Computed values

According to r²SCAN+U, Cs<sub>4</sub>Mo<sub>2</sub>O<sub>7</sub>(O<sub>2</sub>) (P1) has a net magnetic moment of 0.00 μB per formula unit.